First-principles data

Within HISS, Y2Pt3CuGe4 (space group P-4m2, no. 115) is found to have an average DOS within approximately ±0.4 eV of the Fermi level of 0.314 states/eV per atom. Within HSE06 hybrid DFT, Hf3MoC2Si2 (space group P3m1) is found to have an average DOS within approximately ±0.4 eV of the Fermi level of 0.243 states/eV per atom. Within r2SCAN meta-GGA, La3Al2I2 (space group P-1, no. 2) is found to have an average DOS within approximately ±0.4 eV of the Fermi level of 0.602 states/eV per atom. Neutral neon at an interstitial site in La12AlSn3 (space group P4/mmm, no. 123) (32 atoms/cell) was studied in r2SCAN+SOC, where its average DOS within approximately ±0.4 eV of the Fermi level equals 1.044 states/eV per atom. Within r2SCAN meta-GGA, a neutral scandium-on-magnesium antisite in MgScPdNi (space group F-43m, no. 216) (32 atoms/cell) is found to have an average DOS within approximately ±0.4 eV of the Fermi level of 0.596 states/eV per atom. ordered Hf0.5Ti0.5PdGe2 (space group P4mm, no. 99) was studied in r2SCAN+SOC, where its average DOS within approximately ±0.4 eV of the Fermi level equals 0.545 states/eV per atom. Within DFT (PBEsol), RuPd3Ge4 (space group Pm, no. 6) is found to have an average DOS within approximately ±0.4 eV of the Fermi level of 0.330 states/eV per atom. Sb substituting for P in FePdP (space group P4/nmm) (1 in 8) was studied in r2SCAN meta-GGA (remark: doubtful: the cells may be in different spin or electronic states, so their differences needn't come from the stated change), where its average DOS within approximately ±0.4 eV of the Fermi level equals 0.541 states/eV per atom. Within r2SCAN+rVV10, a neutral vacant tantalum site (site 1 of 2) in ordered Ta0.6Nb0.4C (space group Immm, no. 71) (50 atoms/cell) is found to have an average DOS within approximately ±0.4 eV of the Fermi level of 0.288 states/eV per atom. A neutral Ir vacancy (next to 8 Ir and 5 Si) in Ir3CoSi2 (space group Pmc21) (24-atom cell) was studied in HSE06 hybrid DFT, where its average DOS within approximately ±0.4 eV of the Fermi level equals 0.296 states/eV per atom, its spin polarization near the Fermi level equals 8.51 %, its net spin magnetization integrated over the cell equals 7.501 μB and its maximum local spin moment equals 2.173 μB. Within r2SCAN+rVV10, a copper-for-cobalt substitution in CoNi (space group R-3m, no. 166) (doped with 12.5% copper) is found to have an average DOS within approximately ±0.4 eV of the Fermi level of 0.996 states/eV per atom, a spin polarization near the Fermi level of -70.77 %, a net spin magnetization integrated over the cell of 18.66 μB and a maximum local spin moment of 1.942 μB. Within OFR2, NbMoAs4 (space group P2/m, no. 10) (+0.75% [010]/[001] shear strain) is found to have an average DOS within approximately ±0.4 eV of the Fermi level of 0.362 states/eV per atom. CdPbGeO4 (space group Pmc21, no. 26) (lattice fixed to that of CdSnGeO4) was studied in DFT (PBEsol), where its average DOS within approximately ±0.4 eV of the Fermi level equals 0.105 states/eV per atom. Within r2SCAN meta-GGA, ScCuSi (space group Cmcm) is found to have an average DOS within approximately ±0.4 eV of the Fermi level of 0.420 states/eV per atom and a highest phonon frequency at q = 0 for the cell used in the calculation of 371.9 cm⁻¹. NbPd2Al (space group P4/mmm, no. 123) was studied in r2SCAN meta-GGA, where its average DOS within approximately ±0.4 eV of the Fermi level equals 0.574 states/eV per atom. Within HISS, ZrCoNiSn (space group F-43m, no. 216) is found to have an average DOS within approximately ±0.4 eV of the Fermi level of 0.609 states/eV per atom.